Simulation summary

1. HfRh (Pm-3m): r2SCAN calculated density 13.56 g/cm3, decomposition energy ΔEd (compound minus competing phases) 71 meV per atom, atomisation energy per atom 6.78 eV/atom, DOS at the Fermi level 0.86 per eV per atom
2. monoclinic ordered Hf0.5Ti0.5O2 (P2/c, #13): PBE εs 25.7 [measured: Hf0.5Ti0.5O2 (Pbcn): static permittivity = 33.3 (ceramic, quenched (high) form)]